First-principles data

[r²SCAN+rVV10 with HSE06 band edges] tetragonal Ta3B2(100) deposited on rhombohedral BaNiF6(11-20) (remark: this method failed a lab check: a barrier's change between two metals on one substrate): Schottky barrier height for electrons = 0.55 eV, Schottky barrier height for holes = 3.43 eV
[PET-MAD-S 1.6 (machine-learned potential)] HfNbZr2Ti4As4 [Amm2]: formation energy from the elements = -1.0 eV atom⁻¹
[SCAN+rVV10] Ga2AlB2Sb5 [R3m]: formation energy from the elements = 0.2 eV atom⁻¹
[r²SCAN+U+rVV10] Rb2Cu2MnCl6 [C2/m]: Rb 4p orbital occupancy per atom = 6.0, band center ε_4p − E_VBM of occupied Rb states = -10.63 eV, Cu 3d orbital occupancy per atom = 9.8, band center ε_3d − E_VBM of occupied Cu states = -0.94 eV, Mn 3d orbital occupancy per atom = 5.2, band center ε_3d − E_VBM of occupied Mn states = -3.96 eV
[HSE06 + SOC] cubic sodium antimonide, CB electrons: peak thermoelectric power factor per relaxation time at 300 K = 6.9 ×10¹⁰ W/(m K² s), peak thermoelectric power factor per relaxation time at 600 K = 21 ×10¹⁰ W/(m K² s), peak thermoelectric power factor per relaxation time at 900 K = 38 ×10¹⁰ W/(m K² s)
[r²SCAN+rVV10] Nb(110) on YF3(001) (remark: this method failed a lab check: a work of adhesion's change between two substrates): work of separation W_sep = 1.05 J/m^2, adhesion energy Wad (capped at twice the metal's surface energy) = 1.05 J/m^2, Young contact angle θY = 125 degrees
[r2SCAN] Y2Ni3PtP4 [P-4m2]: interband ε2 at 0.5 eV = 42, interband ε2 at 0.75 eV = 32, interband ε2 at 1 eV = 39, interband ε2 at 1.25 eV = 25, interband ε2 at 1.5 eV = 17, interband ε2 at 2 eV = 19
[r²SCAN+rVV10] cubic VN(100) on orthorhombic In4Se3(010): d_min (film–substrate) = 2.55 Å, interface dipole Δ = -0.68 eV
[HSE06 + SOC] Sr2(CN2)F2 [P-3m1], free holes (remark: The holes are so heavy that they may hop rather than move in bands, which the calculation assumes): peak thermoelectric power factor per relaxation time at 300 K = 12 ×10¹⁰ W/(m K² s), peak thermoelectric power factor per relaxation time at 600 K = 13 ×10¹⁰ W/(m K² s), peak thermoelectric power factor per relaxation time at 900 K = 12 ×10¹⁰ W/(m K² s)
[a model fitted to full electron-phonon transport (PBEsol, on bands fitted to HSE06's)] 2H-molybdenum disulfide [P63/mmc]: highest direction-averaged hole power factor (PF), modeled by a fit to full matrix elements = 22 μW/(cm K²)
[r²SCAN+rVV10] Sr4P [Fdd2]: fractional change in magnetic moment per fractional change in volume = -0.69, bulk modulus B = 18.6 GPa
[LDA+SOC] fluorite-type purple plague: density of states N(E) averaged over approximately EF ± 0.4 eV = 0.284 states/eV per atom
[PET-OMat-S (machine-learned potential)] YSH [P-6m2], under biaxial strain of -0.8% in the (11-20) plane: strain energy = 1.280 meV atom⁻¹, mean in-plane normal stress in the tension-positive convention = -1.769 GPa
[r2SCAN] BaCu2GeS3Se [P1], under biaxial strain of +2% in the (100) plane: lowest optical phonon frequency at Γ (imaginary shown as negative) = 38.07 1/cm
[r2SCAN] YMg4Ag5 [P4/mmm]: bare Drude plasma energy = 6.55 eV, lowest bare plasma energy over all polarisations = 6.08 eV, energy of the lowest-lying plasmon = 9.40 eV, localised surface plasmon Q factor (−ε1/ε2) for 633 nm light = 0.93, solar absorptance of an opaque sample = 22 %, visible transmittance T_vis at a film thickness of 10 nm = 29 %
[r²SCAN+rVV10] Li2PbRuCl8 [P-1]: Pb 6s orbital occupancy per atom = 2.0, band center ε_6s − E_VBM of occupied Pb states = -6.61 eV, Pb 6p orbital occupancy per atom = 1.2, Ru 4d orbital occupancy per atom = 6.3, band center ε_4d − E_VBM of occupied Ru states = -3.42 eV, Cl 3p orbital occupancy per atom = 5.4
[r2SCAN] CsPr3Ru6Ir2Si6As2 [P-4m2]: average volume per atom = 19 Å³/atom
[rev-vdW-DF2] ZrPt2S6 [C2/m], -1.5% uniaxial strain along [010]: average volume per atom = 20 Å³/atom
[r2SCAN] YNi4Ga8 [I4/mmm]: Ga 4p orbital occupancy per atom = 2.2, band center ε_4p − EF of occupied Ga states = -4.47 eV
[r²SCAN + SOC] YCu3S3 [P-31m], free holes: absolute Seebeck coefficient S(T = 900 K) at doping level N = 1e+18 cm⁻³ = 708 μV/K, absolute Seebeck coefficient S(T = 900 K) at doping level N = 1e+19 cm⁻³ = 511 μV/K, absolute Seebeck coefficient S(T = 900 K) at doping level N = 1e+20 cm⁻³ = 318 μV/K, absolute Seebeck coefficient S(T = 900 K) at doping level N = 1e+21 cm⁻³ = 150 μV/K
[r2SCAN] Mn4Ge2CN [P-3m1]: net magnetization = 0.0 μB/atom
[r²SCAN+rVV10] CdZn3Sn4N8 [P1]: D_calc = 6.69 g/cc, decomposition energy (negative if stable) = 30 meV atom⁻¹, atomization energy per atom = 3.73 eV atom⁻¹
[HSE06] C11H14N4 [P-1]: calculated Eg = 4.4 eV
[r2SCAN] VW2B2 [P4/mbm]: principal EFG component Vzz at the V site = -1.33 ×10²¹ V/m², (Vxx − Vyy)/Vzz at the V site = 0.00, magnitude of the V quadrupole coupling constant = 1.67 MHz, position of the highest-frequency peak in the vanadium NQR spectrum = 0.358 MHz, principal EFG component Vzz at the W site = -6.61 ×10²¹ V/m², (Vxx − Vyy)/Vzz at the W site = 0.20